tetragonal AgLa2Rh3Sb4 in P-4m2, No. 115 | r2SCAN | crystal density 8.73 g cm⁻³
Sc2Nb4Ga3C3 in C2/c | r2SCAN | computed bandgap energy 0.00 eV
trigonal AsP2Sc3 (0001) in P-3m1, No. 164, a half-occupied layer of As termination above Sc | r2SCAN | E_surf 1.91 J/m²
K3In2Br5 in I4/mmm | HSE06 | computed min. direct gap 2.529 eV
orthorhombic Na3OS3V (100) in Cmc21, No. 36, Na termination above S, from the bulk band edges | r2SCAN | CBM depth below vacuum 3.43 eV
triclinic Ba2S5Te2 in P-1, No. 2 | HSE06 | ion-clamped dielectric constant 7.00 | index of refraction 2.65 | birefringence 1.235 | normal-incidence reflectance below the band gap 0.204 | α_el 43.2 Å³ per formula unit
hexagonal CaClHO in P63mc, No. 186 | r2SCAN | refractive index for light polarized perpendicular to the c axis 1.669 | n_c 1.651
orthorhombic AlMg14Sn in Amm2, No. 38 | r2SCAN | energy width ΔE of the hyperbolic window 0.00 eV | mean interband ε″ (800–2500 nm) 86